Computed values

1. HfTiVN3 [C2]: PET-OMat-S (machine-learned potential) unit cell volume 122.5 Å³, number of formula units Z 2
2. rhombohedral LaO2Tl [No. 166]: r2SCAN+rVV10 volume of the unit cell (hexagonal axes, 24 atoms) 463.0 Å³, volume per atom 19.29 Å³
3. alpha-silver gallium oxide [No. 166]: revPBE+D3 conventional cell volume (hexagonal axes) 145.7 Å³, number of formula units Z 3
4. orthorhombic BiLi5O [No. 67]: DFT-r2SCAN unit cell volume 2019 Å³, number of formula units Z 20
5. rhombohedral zinc diphosphide (ZnP2) [No. 160]: r2SCAN+rVV10 unit cell volume (hexagonal axes) 141.4 Å³, number of formula units Z 3
6. monoclinic F5InZr [No. 14]: DFT-r2SCAN cell volume 424.5 Å³, number of formula units Z 4, volume per atom 15.16 Å³
7. orthorhombic Ge2NiY [No. 71]: DFT-r2SCAN unit cell volume 559.7 Å³, number of atoms in the cell 32
8. tetragonal F8HgLi2Zr [No. 82]: DFT-r2SCAN volume of the conventional unit cell (24 atoms) 280.6 Å³
9. orthorhombic black phosphorus: optB88-vdW volume of the unit cell 159.7 Å³, number of atoms in the cell 8, volume per atom 19.96 Å³
10. TaC [F-43m]: DFT-PBEsol unit cell volume 110.2 Å³, number of atoms in the cell 8, volume per atom 13.78 Å³
11. ScPtGe [Pnma]: r2SCAN+rVV10 volume of the unit cell 206.2 Å³, number of atoms in the cell 12, volume per atom 17.18 Å³
12. orthorhombic CoFe5 [No. 65]: DFT-r2SCAN unit-cell volume 138.6 Å³, number of atoms in the cell 12